DFT results

With r²SCAN, we obtain for MgHfZn17 in R3m a resistivity times mean free path along worst axis of 22.9 ×10⁻¹⁶ Ω m².
With r²SCAN+U, we obtain for Fe₃F₈·2H₂O in P1̄ a field gradient Vzz (O) of -15.2 ×10²¹ V/m², a field gradient's asymmetry (O) of 0.65, a quadrupole coupling size (O) of 9.43 MHz and a highest NQR line (O) of 2.64 MHz.
With r²SCAN, we obtain for Rh₂PuSi₂ in I4/mmm a reflectance (450 nm) of 43 %, a reflectance (550 nm) of 50 %, a reflectance (633 nm) of 57 % and a reflectance (650 nm) of 58 %.
Calculations on V₂O₅ in Cmcm with r²SCAN+rVV10 shifted to the HSE06 gap yield a refractive index at 589 nm (along a) of 2.15, a refractive index at 589 nm (along b) of 2.19 and a refractive index at 589 nm (along c) of 2.22. Measurements on V2O5 (Pmmn) find a refractive index of 2.42.
Calculations on electrons in TaLi₆KO₆ in R3̄m with r²SCAN with spin–orbit coupling yield a highest power factor over relaxation time (300 K) of 11 ×10¹⁰ W/(m K² s), a highest power factor over relaxation time (600 K) of 10 ×10¹⁰ W/(m K² s) and a highest power factor over relaxation time (900 K) of 8.0 ×10¹⁰ W/(m K² s).
With r²SCAN, we obtain for Cu₆Sr₂P₃ in P6̄2m a states at the Fermi level per eV per atom of its element (Sr 4d) of 0.20, a states at the Fermi level per eV per atom of its element (Cu 3d) of 0.080 and a states at the Fermi level per eV per atom of its element (P 3p) of 0.19.
Calculations on a carbon–nitrogen defect pair (CAl–NO) in alpha-Al₂O₃ in R3̄c with HSE (remark: the host may rearrange around C_Al(-2)) yield a binding energy (positive if they attract) (C_Al(-2) + N_O(-1) → C_Al–N_O(-3)) of 0.92 eV.
With r²SCAN+U, we obtain for MgNiSi2O6 in C2/c (at 300 K) a frequency below which heat is carried (50%) of 94 cm-1 and a frequency below which heat is carried (90%) of 258 cm-1.
With r²SCAN, we obtain for Mo₃Ti in Fm3̄m a volume of 15.6 Å³/atom.
With r²SCAN with HSE06 band edges, we obtain for O vacancy in Mg3ZnO4 in P-43m (remark: further charges may be stable) a transition level above valence band (+2/+1) of 2.06 eV, a transition level below conduction band (+2/+1) of 2.39 eV, a transition level above valence band (+1/0) of 2.71 eV and a transition level below conduction band (+1/0) of 1.74 eV.
With DD-r²SCANH, we obtain for vaterite CaCO₃ (Ama2 model) a calculated smallest direct gap of 9.350 eV.
With r²SCAN, we obtain for Cu₂SrSiS₄ in I4̄2m (remark: signs depend on the cell's orientation) an ions' part of the Pockels coefficient (r41) of 1.63 pm/V and an ions' part of the Pockels coefficient (r63) of 0.66 pm/V.